Al3P2As [P3m1, trigonal]
functional: LDA
cell volume: 124.6 Å³
number of atoms in the cell: 6
volume per atom: 20.77 Å³

SnGeSi2O8 [Pmmm, orthorhombic]
functional: PET-OMat-S (machine-learned potential)
cell volume: 115.9 Å³
number of formula units Z: 1

Nb3Rh2As2 [P-3, trigonal]
functional: r2SCAN+rVV10
cell volume (63 atoms): 1022 Å³

In2Ga4AlN7 [Imm2, orthorhombic]
functional: r2SCAN+rVV10
cell volume: 342.9 Å³
number of atoms in the cell: 28
volume per atom: 12.24 Å³

MoFe2InN [P4/mmm, tetragonal]
functional: mBEEF
cell volume: 63.41 Å³
number of atoms in the cell: 5

Sc2TiCN2 [I4/mmm, tetragonal]
functional: r²SCAN
cell volume (12 atoms): 131.5 Å³

GeSe2 [P-3m1]
functional: MACE-MPA-0 (machine-learned potential)
cell volume (Z = 1): 73.17 Å³

CaPt2As2 [P4/nmm, tetragonal]
functional: r²SCAN
cell volume (10 atoms): 192.6 Å³

VNi [P4/nmm]
functional: HSE06
cell volume (4 atoms): 46.66 Å³

Cu2ZnSnTe2Se2 [C2, monoclinic]
functional: HSE06
cell volume (Z = 2): 417.9 Å³

CoNiH2 [P4/mmm, tetragonal]
functional: r²SCAN
cell volume: 25.52 Å³
number of atoms in the cell: 4

RbIBrCl [R3m, rhombohedral]
functional: SG4
cell volume (hexagonal axes, Z = 3): 431.3 Å³

Ta2Co3NiSi4 [C222]
functional: HSE06
remark: doubtful: the cell isn't fully relaxed
cell volume: 252.2 Å³
number of formula units Z: 2

ZnSiP2 [P-4m2]
functional: PBEsol
cell volume (Z = 1): 74.67 Å³
volume per atom: 18.67 Å³

HgZnAs4 [P41, tetragonal]
functional: r2SCAN+rVV10
cell volume: 595.7 Å³
number of formula units Z: 4

RbBa2P5O15 [Pc, monoclinic]
functional: r2SCAN+D4
cell volume (46 atoms): 686.8 Å³